DFT results

* orthorhombic IrCaSb [Pnma, orthorhombic]: r2SCAN worst-axis ρ_0λ 25.3 ×10⁻¹⁶ Ω m²